CsInPu2Cl8 [No. 10]
functional: r2SCAN+U
average QTAIM atomic volume of Cs: 38.4 Å³
average QTAIM atomic volume of In: 33.5 Å³
average QTAIM atomic volume of Pu: 21.1 Å³
average QTAIM atomic volume of Cl: 36.2 Å³

Ti8Pd3Ag [No. 123]
functional: r²SCAN
average QTAIM atomic volume of Pd: 21.4 Å³
average QTAIM atomic volume of Ag: 22.4 Å³

AuZnIn2 [Amm2]
functional: r²SCAN
average QTAIM atomic volume of Au: 24.3 Å³
average QTAIM atomic volume of Zn: 16.4 Å³
average QTAIM atomic volume of In: 21.2 Å³

Hf5ZrN3 [No. 12]
functional: r²SCAN
average QTAIM atomic volume of Hf: 17.6 Å³
average QTAIM atomic volume of Zr: 15.9 Å³
average QTAIM atomic volume of N: 11.9 Å³

CsHg2TiI8 [No. 2]
functional: r2SCAN+U+rVV10
average QTAIM atomic volume of Cs: 41.6 Å³
average QTAIM atomic volume of Hg: 26.8 Å³
average QTAIM atomic volume of Ti: 11.7 Å³
average QTAIM atomic volume of I: 48.1 Å³

Sc4SiPSe2 [No. 10]
functional: r²SCAN
average QTAIM atomic volume of Sc: 11.2 Å³
average QTAIM atomic volume of Si: 29.3 Å³
average QTAIM atomic volume of P: 28.1 Å³
average QTAIM atomic volume of Se: 29.4 Å³

Rb8Au5Br [No. 82]
functional: r²SCAN
average QTAIM atomic volume of Rb: 30.7 Å³
average QTAIM atomic volume of Au: 52.3 Å³
average QTAIM atomic volume of Br: 47.7 Å³

GdCuO2 [No. 194]
functional: r²SCAN
average QTAIM atomic volume of Gd: 15.0 Å³
average QTAIM atomic volume of Cu: 20.0 Å³
average QTAIM atomic volume of O: 14.5 Å³

Ag4Ni3Sb2O10 [No. 12]
functional: r2SCAN+U
average QTAIM atomic volume of Ag: 21.0 Å³
average QTAIM atomic volume of Ni: 8.9 Å³
average QTAIM atomic volume of Sb: 9.1 Å³
average QTAIM atomic volume of O: 12.5 Å³

SrMgZn2 [No. 194]
functional: r²SCAN
average QTAIM atomic volume of Sr: 23.2 Å³
average QTAIM atomic volume of Mg: 10.1 Å³
average QTAIM atomic volume of Zn: 33.9 Å³

FrK2Sc(PO4)2 [No. 164]
functional: r²SCAN
average QTAIM atomic volume of Fr: 34.5 Å³
average QTAIM atomic volume of K: 18.3 Å³
average QTAIM atomic volume of Sc: 8.4 Å³
average QTAIM atomic volume of P: 2.7 Å³
average QTAIM atomic volume of O: 15.6 Å³

Rh3GeBi2 [No. 36]
functional: r²SCAN
average QTAIM atomic volume of Rh: 18.0 Å³
average QTAIM atomic volume of Ge: 14.5 Å³
average QTAIM atomic volume of Bi: 22.7 Å³

Cs3VCl6 [No. 14]
functional: r2SCAN+U+rVV10
average QTAIM atomic volume of Cs: 38.9 Å³
average QTAIM atomic volume of V: 9.3 Å³
average QTAIM atomic volume of Cl: 34.0 Å³

AgCmSe2 [No. 113]
functional: r2SCAN+rVV10
average QTAIM atomic volume of Ag: 21.7 Å³
average Bader volume of Cm: 19.9 Å³
average QTAIM atomic volume of Se: 29.7 Å³

GaRhO3 [No. 148]
functional: r²SCAN
average QTAIM atomic volume of Ga: 7.4 Å³
average QTAIM atomic volume of Rh: 11.6 Å³
average QTAIM atomic volume of O: 10.6 Å³

Ti5Ni4P4 [No. 87]
functional: r²SCAN
average QTAIM atomic volume of Ti: 10.4 Å³
average QTAIM atomic volume of Ni: 11.2 Å³
average QTAIM atomic volume of P: 17.2 Å³

LaRuRhB2 [No. 22]
functional: r²SCAN
average QTAIM atomic volume of La: 20.5 Å³
average QTAIM atomic volume of Ru: 17.4 Å³
average QTAIM atomic volume of Rh: 17.8 Å³
average QTAIM atomic volume of B: 9.9 Å³

Ba6GeP2 [No. 12]
functional: r2SCAN+rVV10
average QTAIM atomic volume of Ba: 43.4 Å³
average QTAIM atomic volume of Ge: 62.2 Å³
average QTAIM atomic volume of P: 49.4 Å³

RhPdSn [No. 62]
functional: r²SCAN
average QTAIM atomic volume of Rh: 17.0 Å³
average QTAIM atomic volume of Pd: 16.4 Å³
average QTAIM atomic volume of Sn: 15.2 Å³

Rb2Zn2SbAs [P-6m2]
functional: r2SCAN+rVV10
average QTAIM atomic volume of Rb: 29.4 Å³
average QTAIM atomic volume of Zn: 21.7 Å³
average QTAIM atomic volume of Sb: 42.5 Å³
average QTAIM atomic volume of As: 38.1 Å³

Ca2FeGe2 [C2/m]
functional: r²SCAN
average QTAIM atomic volume of Ca: 14.6 Å³
average QTAIM atomic volume of Fe: 17.8 Å³
average QTAIM atomic volume of Ge: 30.6 Å³

Hf2Zr3Cu3 [No. 71]
functional: r²SCAN
average QTAIM atomic volume of Hf: 20.8 Å³
average QTAIM atomic volume of Zr: 16.6 Å³
average QTAIM atomic volume of Cu: 19.2 Å³

Sr2BiAlO6 [No. 14]
functional: r²SCAN
average QTAIM atomic volume of Sr: 15.6 Å³
average QTAIM atomic volume of Bi: 11.7 Å³
average QTAIM atomic volume of Al: 3.3 Å³
average QTAIM atomic volume of O: 13.2 Å³

ordered CaIn0.5Ga3.5 [No. 115]
functional: r²SCAN
average QTAIM atomic volume of Ca: 15.3 Å³
average QTAIM atomic volume of In: 24.5 Å³
average QTAIM atomic volume of Ga: 21.9 Å³

Sc4GaSiO [Cmcm]
functional: r²SCAN
average QTAIM atomic volume of Sc: 12.0 Å³
average QTAIM atomic volume of Ga: 33.5 Å³
average QTAIM atomic volume of Si: 34.0 Å³
average QTAIM atomic volume of O: 11.6 Å³

Y2RuRhZn [No. 44]
functional: r²SCAN
average QTAIM atomic volume of Y: 15.7 Å³
average QTAIM atomic volume of Ru: 25.3 Å³
average QTAIM atomic volume of Rh: 24.8 Å³
average QTAIM atomic volume of Zn: 17.2 Å³

BaSr5Pt3 [No. 10]
functional: r²SCAN
average QTAIM atomic volume of Ba: 36.2 Å³
average QTAIM atomic volume of Sr: 29.0 Å³
average QTAIM atomic volume of Pt: 55.5 Å³

PdGa2Al [No. 63]
functional: r²SCAN
average QTAIM atomic volume of Pd: 22.9 Å³
average QTAIM atomic volume of Ga: 15.9 Å³
average QTAIM atomic volume of Al: 10.4 Å³

K3PrTm2Te6 [C2/m]
functional: r2SCAN+rVV10
average QTAIM atomic volume of K: 22.3 Å³
average QTAIM atomic volume of Pr: 22.0 Å³
average QTAIM atomic volume of Tm: 16.8 Å³
average QTAIM atomic volume of Te: 49.9 Å³

LaNiAgGe2 [No. 119]
functional: r²SCAN
average QTAIM atomic volume of La: 21.9 Å³
average QTAIM atomic volume of Ni: 15.4 Å³
average QTAIM atomic volume of Ag: 18.8 Å³
average QTAIM atomic volume of Ge: 19.7 Å³

Ba2CeBe2As4 [No. 12]
functional: r2SCAN+rVV10
average QTAIM atomic volume of Ba: 27.8 Å³
average QTAIM atomic volume of Ce: 19.8 Å³
average QTAIM atomic volume of Be: 3.3 Å³
average QTAIM atomic volume of As: 34.9 Å³

BaZr(PO4)2 [No. 147]
functional: r²SCAN
average QTAIM atomic volume of Ba: 24.9 Å³
average QTAIM atomic volume of Zr: 10.0 Å³
average QTAIM atomic volume of P: 2.8 Å³
average QTAIM atomic volume of O: 16.7 Å³